Simulation summary

Formula, Symmetry, Method, net magnetization [μ_B/atom]
trigonal BaMnPtO6, P312, BLYP, 0.11
monoclinic Sr3IrO6, P2_1/c, r2SCAN, 0.00
tetragonal Ba2Pt2ZnIn, P-4m2, r2SCAN, 0.00
orthorhombic NaPu2Te3, Immm, r2SCAN+rVV10, 1.83